CuCd2GaTe4 (space group I-42m) was studied in a search for surface states (r2SCAN) (remark: may differ on a face or cut of like energy), where its calculated reach of empty surface states into the gap equals 0.00 eV, its calculated reach of filled surface states into the gap equals 0.00 eV and its calculated part of the gap that surface states fill equals 0.00 eV.